Simulation summary

GeO2 [Cc, monoclinic] by r²SCAN (remark: signs depend on the cell's orientation) → second-order non-linear optical coefficient d11 1.89 pm/V, second-order non-linear optical coefficient d13 -1.30 pm/V, second-order non-linear optical coefficient d12 -1.08 pm/V, second-order non-linear optical coefficient d32 -0.70 pm/V, second-order non-linear optical coefficient d31 0.47 pm/V, second-order non-linear optical coefficient d33 0.24 pm/V
NiMoSi [Pnma, orthorhombic] by r²SCAN → bare conduction-electron plasma energy E_p 2.17 eV, unscreened plasma energy (minimum over polarisation directions) 1.66 eV, lowest plasmon energy ħω_pl 22.55 eV, total solar absorptance of an opaque surface 45 %, visible light transmittance of a 10 nm film 21 %, spectral width of the indefinite-permittivity range 0.00 eV